Computed values

HSE06+D3(BJ) run on C₆H₆BrNO [P2₁] finished: unit cell volume = 322.4 Å³, number of formula units Z = 2
r2SCAN run on HfSnTi [P6̄2m] finished: unit cell volume = 183.6 Å³, number of formula units Z = 3
PBEsol run on Cu₂GaO₄Sc [Imm2] finished: unit cell volume (32 atoms) = 376.2 Å³
r²SCAN+rVV10 run on BaBi₂Mg [I4/mmm] finished: unit cell volume (Z = 4) = 543.4 Å³
EAM (force field) run on Ag₃CuTi₄Zr₄ [I4mm] (remark: doubtful: it relaxed to a cell whose proportions differ from the given one's by over 8%) finished: unit cell volume (24 atoms) = 451.0 Å³
r²SCAN+rVV10 run on Hf2GeSiTe2 [P-4m2] finished: unit cell volume = 135.0 Å³, number of atoms in the cell = 6
r2SCAN run on Mg2Ga2PN [Imma] finished: unit cell volume = 394.6 Å³, number of formula units Z = 4
r2SCAN run on Lu₂NbO₈P [P4̄2m] finished: unit cell volume (Z = 1) = 133.7 Å³
r²SCAN+rVV10 run on Al₂N₅Sc₃ [R3̄m] finished: unit cell volume (hexagonal axes) = 302.4 Å³, number of formula units Z = 3
r2SCAN run on C₃Ca₄ [P2/m] finished: unit cell volume (Z = 3) = 458.6 Å³
PBE run on Br₄In₂Zn [P2₁] finished: unit cell volume (Z = 2) = 534.2 Å³, volume per atom = 38.16 Å³
MACE-MPA-0 (machine-learned potential) run on CsCl-type CaHg [Pm3̄m] finished: unit cell volume = 55.02 Å³, number of atoms in the cell = 2, volume per atom = 27.51 Å³
PET-OMAD-S (machine-learned potential) run on Heusler LuNi₂Sn [Fm3̄m] finished: unit cell volume (Z = 4) = 252.0 Å³
PET-OMat-S (machine-learned potential) run on B₄ReU [Cmmm] finished: unit cell volume = 246.1 Å³, number of formula units Z = 4
r²SCAN+rVV10 run on ferroelectric lithium tantalate [R3c] finished: unit cell volume (hexagonal axes, 30 atoms) = 312.0 Å³
PET-OMat-S (machine-learned potential) run on Ge₄Ni₂PdPt [Pm] finished: unit cell volume (Z = 1) = 121.5 Å³
r²SCAN+rVV10 run on Sr5Au4Te3 [P-3m1] finished: unit cell volume = 374.3 Å³, number of atoms in the cell = 12
PBEsol run on Cu4In2Sn [R-3m] finished: unit cell volume (hexagonal axes) = 357.1 Å³, number of formula units Z = 3
PET-OMat-S (machine-learned potential) run on Ag2Zn3Ga3 [R32] finished: unit cell volume (hexagonal axes) = 406.8 Å³, number of formula units Z = 3
r2SCAN run on GdOH [P4/nmm] finished: unit cell volume = 67.83 Å³, number of formula units Z = 2
LDA run on Ge₂Sb₂Se₅ [Cm] finished: unit cell volume (18 atoms) = 445.6 Å³
EAM (force field) run on AuFeNi₂ [Pmma] finished: unit cell volume (Z = 2) = 101.1 Å³
LDA run on AuCl₂K [R3̄m] finished: unit cell volume (hexagonal axes) = 408.0 Å³, number of atoms in the cell = 12
EAM (force field) run on Ni₂Pt [I4/mmm] finished: unit cell volume (6 atoms) = 71.00 Å³